Task: estimate the rSCAN result for HgBeSi<sub>2</sub>As<sub>4</sub> (I-4, no. 82) (remark: doubtful: it includes the strain energy of another functional's geometry).
Answer: enthalpy of formation -0.14 eV atom⁻¹

Task: estimate the r²SCAN+U result for TiLa<sub>3</sub>O<sub>6</sub> (Cmc2<sub>1</sub>, no. 36).
Answer: Curie point T<sub>c</sub> 1.9 K, T<sub>MFA</sub> 5.6 K, Curie–Weiss θ 5.6 K, spin-wave bandwidth 5.9 meV, magnon stiffness constant D 4.7 meV Å² and exchange stiffness constant A<sub>ex</sub> 0.01 pJ/m

Task: estimate the r2SCAN result for CoLi<sub>8</sub>N<sub>3</sub> (C2/m, no. 12).
Answer: mean atomic volume 10.7 Å³/atom

Q: What does r2SCAN give for AlGaCu<sub>2</sub>La (P4/nmm, no. 129)?
A: The width of the hyperbolic frequency range is 0.00 eV and the mean imaginary part of the interband dielectric function from 800 to 2500 nm is 34.

Q: What does r2SCAN give for Cs<sub>2</sub>CO<sub>3</sub> (P2<sub>1</sub>/c, no. 14)?
A: The electron Fröhlich coupling constant is 5.12, the electron-polaron binding energy E<sub>b</sub> is 143 meV, the m*<sub>pol</sub> (electron) is 2.3 m_e, the hole Fröhlich coupling constant is 29.1 and the average ħω_LO is 26 meV.

Q: What does r²SCAN0 give for ordered MgS<sub>0.6</sub>Se<sub>0.2</sub>Te<sub>0.2</sub> (Imm2, no. 44) (pressurized to 2 GPa)?
A: The theoretical smallest direct gap is 3.934 eV.

Task: estimate the r²SCAN+rVV10 result for BiLa<sub>6</sub>Se<sub>4</sub> (Cmcm, no. 63).
Answer: theoretical bandgap energy 0.00 eV

Task: estimate the r2SCAN result for Au<sub>6</sub>BaSi (R-3m, no. 166).
Answer: shear modulus μ 17.4 GPa, Young's modulus 49.2 GPa, transverse contraction ratio 0.41, crystallographic density D<sub>x</sub> 12.6 g/cm3, inverse volume compressibility 89.7 GPa and elastic anisotropy index Aᵁ 2.5

Task: estimate the G₀W₀@r²SCAN result for ilmenite-type TiNiO<sub>3</sub> (structure optimized with r2SCAN+U).
Answer: theoretical bandgap energy 3.69 eV

Task: estimate the r2SCAN result for Th<sub>2</sub>N<sub>2</sub>Po (I4/mmm, no. 139).
Answer: mean atomic volume 22.9 Å³/atom

Q: What does r²SCAN+U+rVV10 give for MnMg<sub>3</sub>Cl<sub>8</sub> (R-3m, no. 166)?
A: The net magnetization is 0.00 μ_B/atom.

Task: estimate the r²SCAN+rVV10 result for zinc indium tin gallium oxide glass (Zn<sub>0.4</sub>In<sub>0.28</sub>Sn<sub>0.25</sub>Ga<sub>0.07</sub>O<sub>1.425</sub>) (remark: a learned potential made the glass).
Answer: Cahill minimum lattice thermal conductivity at 300 K 0.91 W m-1 K-1, high-temperature limit of the Cahill-Pohl minimum thermal conductivity 1.0 W m-1 K-1, longitudinal sound velocity 4.99 km/s and transverse sound velocity v<sub>t</sub> 2.50 km/s

Task: estimate the r²SCAN+rVV10 result for RbTaBr6 (F-43m).
Answer: principal EFG component V<sub>zz</sub> at the Rb site 0.00 ×10²¹ V/m², principal EFG component V<sub>zz</sub> at the Ta site 0.00 ×10²¹ V/m², principal EFG component V<sub>zz</sub> at the Br site 19.5 ×10²¹ V/m², asymmetry parameter of the electric field gradient at Br 0.34, Br quadrupolar coupling constant C<sub>Q</sub> (absolute value) 145 MHz and frequency of the uppermost Br NQR line 74.0 MHz

Q: What does HSE06 give for a neutral vacancy on the strontium sublattice in RhSrGeSi<sub>2</sub> (I4mm, no. 107) (25-site supercell)?
A: The N(E) within ~0.4 eV of E<sub>F</sub> is 0.360 states/eV per atom.

Task: estimate the r²SCAN+rVV10 result for Pt(100) on top of GeS(100) (remark: this method failed a lab check: work of separation).
Answer: ideal work of separation (W<sub>sep</sub>) 2.17 J/m²

Q: What does r2SCAN give for C<sub>6</sub>H<sub>4</sub>Ag<sub>2</sub>N<sub>4</sub> (P2<sub>1</sub>/c, no. 14)?
A: The electronic band gap at the r2SCAN level without SOC is 2.82 eV.